At the r2SCAN with HSE06 band edges level, a B vacancy in YBO2Se [Cmc21] (remark: further charges may be stable) shows a PL FWHM (300 K, hole capture, initial charge -3) of 0.52 eV.

According to r2SCAN with HSE06 band edges, Sb at the Ge position in wurtzite-stannite Cu2CdGeSe4 has a PL FWHM (300 K, hole capture, initial charge 0) of 0.21 eV.

At the r2SCAN+rVV10 with HSE06 band edges level, N at the Se position in SrIn2Se4 [Fddd] (site 32h at 0.01 0.0 0.16) shows a FWHM at room temperature of the luminescence from electron capture by a centre of charge 0 of 0.46 eV.

At the r2SCAN with HSE06 band edges level, Sn on Bi's site in BiMg2O2(PO4) [Pnma] shows a FWHM at room temperature of the luminescence from electron capture by a centre of charge 0 of 0.68 eV.